According to r²SCAN+D4, Br₄ClRh₂Te in P1̄, triclinic has a conventional cell volume of 403.5 Å³ and a number of atoms in the cell of 16.